At the rigid-ion Morse (force field) level, alpha-quartz GeO2 in P3_121 shows a conventional cell volume of 149.6 Å³ and a number of atoms in the cell of 9.